r2SCAN+rVV10 run on Ba2Sb3(010) in P2_1/c, top layer Sb, then Sb (out of BaSb), Ba (out of BaSb) and Sb finished: surface formation energy = 0.60 J m⁻²
r²SCAN run on TlAgS(201) in Pnma finished: surface formation energy = 0.29 J m⁻²
r²SCAN run on Ag7SeS3(10-1) in Cm finished: surface formation energy = 0.30 J m⁻²
r2SCAN+rVV10 run on ordered Ge0.25Si0.75C(001) in I-42m (remark: may be polar) finished: surface formation energy = 3.27 J m⁻²
LDA run on Hf3VB8(0001) in P6/mmm finished: surface formation energy = 4.03 J m⁻²
r²SCAN run on Ti2Ta3W in P-1, (112) surface finished: surface formation energy = 2.48 J m⁻²
r²SCAN run on AuSiP(01-12) in R3m (remark: may be polar) finished: surface formation energy = 1.06 J m⁻²
r2SCAN+U run on CaFe2O(BO3)2(10-14) in R32, top layer O, then Fe finished: surface formation energy = 0.69 J m⁻²
r²SCAN run on Zr6ZnO(1-11) in P-1 finished: surface formation energy = 1.72 J m⁻²
r2SCAN+rVV10 run on ZB InP(210) finished: surface formation energy = 1.06 J m⁻² [lab value: InP (F-43m): surface energy = 0.86 J/m² (single crystal, (110) face, indentation bend fracture)]
r²SCAN run on Ac4CoCl5 in Immm, (100) surface, 4.0 Å film finished: surface formation energy = 0.51 J m⁻²
r2SCAN+rVV10 run on MgSO4·H2O(011) in C2/c finished: surface formation energy = 0.66 J m⁻²